Simulation summary

PBE run on Cs4LiSiO4 [P-1] finished: volume of the unit cell = 818.4 Å³, number of formula units Z = 2, volume per atom = 40.92 Å³
optB88-vdW run on Sc3Pd2Zn [P4/mmm] finished: cell volume = 108.5 Å³, number of formula units Z = 1